Ta4Rh4Ga2BiSb [I-4] | hybrid DFT (HSE06) (remark: without LO-TO splitting) | highest Γ-point phonon frequency: 245 cm-1
Fe2MnGa [#139] | DFT (r2SCAN) | DOS(EF): 0.95 per eV per atom